Calculated properties

DFT (r2SCAN) predicts that Zn5TeSe4 (I-4m2) (at 300 K) has a cubic-to-harmonic force ratio in percent at classical thermal displacements of 21, a 4ph percentage of the scattering rate of heat-carrying modes of 16 and a coherence contribution to lattice thermal conductivity in percent of 1.
DFT (r2SCAN) predicts that CuSbO3F (P-1) (at 300 K) has a cubic-to-harmonic force ratio in percent at classical thermal displacements of 15, a 4ph percentage of the scattering rate of heat-carrying modes of 9 and a coherence contribution to lattice thermal conductivity in percent of 4.